DFT results

SrPt₂Ga₂ (space group I4/mmm) was studied in r2SCAN, where its width of the hyperbolic range of photon energy equals 0.00 eV, its chroma C* equals 14, its lightness L* equals 83, its redness a* equals 2, its yellowness b* equals 14 and its least plasma energy over polarisations equals 4.70 eV.
CaAuCd (space group Pnma) was studied in r2SCAN, where its width of the hyperbolic range of photon energy equals 0.00 eV, its chroma C* equals 4, its lightness L* equals 83, its redness a* equals -4, its yellowness b* equals -1 and its least plasma energy over polarisations equals 4.18 eV.
CaZnAl (space group Imma) was studied in r2SCAN, where its width of the hyperbolic range of photon energy equals 0.00 eV, its chroma C* equals 7, its lightness L* equals 85, its redness a* equals -3, its yellowness b* equals 7 and its least plasma energy over polarisations equals 5.08 eV.
CaCd₂Ge₂ (space group I4/mmm) was studied in r2SCAN, where its width of the hyperbolic range of photon energy equals 0.00 eV, its chroma C* equals 3, its lightness L* equals 77, its redness a* equals -2, its yellowness b* equals -3 and its least plasma energy over polarisations equals 4.05 eV.